Calculations on BaNp$_2$F$_8$ [#12] with r2SCAN+U yield a cell volume V of 346.3 Å³, a number of formula units Z of 2 and a volume per atom of 15.74 Å³.

With PBE0, we obtain for corundum-type thallic oxide a unit cell volume (hexagonal axes) of 424.5 Å³, a number of formula units Z of 6 and a volume per atom of 14.15 Å³.

With r²SCAN, we obtain for LiAlSi$_2$O$_6$ [#18] a cell volume (Z = 2) of 255.0 Å³.

Calculations on BaCo3Ru4O12 [Im-3] with PBE+U yield a cell volume V (40 atoms) of 436.0 Å³.

With optPBE-vdW, we obtain for YSeCl [#59] a volume of the unit cell (6 atoms) of 176.6 Å³.

Calculations on Bi$_6$ZrTe$_5$ [#164] with r2SCAN+rVV10 yield a conventional cell volume (12 atoms) of 412.8 Å³ and a volume per atom of 34.40 Å³.

Calculations on CaAgSF [#129] with r²SCAN yield a cell volume (Z = 2) of 136.9 Å³.

With SevenNet-l3i5 (machine-learned potential), we obtain for BaSrGe$_4$O$_6$ [#38] a cell volume V of 442.7 Å³, a number of atoms in the cell of 24 and a volume per atom of 18.45 Å³.

With r²SCAN, we obtain for MgPdPt$_3$ [#11] a conventional cell volume of 152.8 Å³ and a number of formula units Z of 2.

With r²SCAN, we obtain for Ni12Ga7GeAs4 [P-6m2] a volume of the conventional unit cell (Z = 1) of 334.8 Å³.

With WC, we obtain for LaPdCu$_2$ [#160] a unit cell volume (hexagonal axes) of 223.9 Å³, a number of formula units Z of 3 and a volume per atom of 18.66 Å³.

Calculations on Cs$_2$SnCl$_2$At$_2$ [#139] with r²SCAN yield a unit cell volume of 618.3 Å³ and a number of formula units Z of 2.

Calculations on NiPtPd$_4$Tl$_2$ [#65] with SOGGA yield a unit-cell volume of 248.8 Å³ and a number of atoms in the cell of 16.

With PBEsol, we obtain for ScCuAl$_2$ [#12] a conventional cell volume of 127.0 Å³ and a number of formula units Z of 2.

With PBE+D3(BJ), we obtain for LiMg2 [P63/mmc] a volume of the conventional unit cell of 121.9 Å³ and a number of atoms in the cell of 6.

Calculations on TiTaMn$_2$Rh$_2$Al$_2$ [#115] with r²SCAN yield a unit cell volume (8 atoms) of 109.5 Å³.

With PBEsol, we obtain for tetragonal lanthanum vanadate a volume of the unit cell of 358.3 Å³ and a number of formula units Z of 4.

With SevenNet-l3i5 (machine-learned potential), we obtain for Y$_3$Pd$_2$Mg [#123] a volume of the unit cell of 141.3 Å³ and a number of atoms in the cell of 6.

Calculations on NbCuBr$_2$F [#10] with PBEsol yield a cell volume V (5 atoms) of 98.64 Å³.

With revPBE, we obtain for Na$_2$Ga$_2$GeS$_6$ [#43] a cell volume V (88 atoms) of 2276 Å³.

Calculations on ZnGeCSe [#24] with PBEsol yield a unit cell volume (Z = 4) of 265.2 Å³.

With rVV10, we obtain for Si$_2$H$_2$Cl$_4$ [#14] a conventional cell volume of 356.8 Å³ and a number of atoms in the cell of 16.

With PBE, we obtain for Ta$_3$Ge$_2$Si$_4$ [#21] a volume of the conventional unit cell (Z = 2) of 274.8 Å³.

With r²SCAN, we obtain for Rb$_2$KAgF$_6$ [#87] a cell volume of 368.2 Å³, a number of formula units Z of 2 and a volume per atom of 18.41 Å³.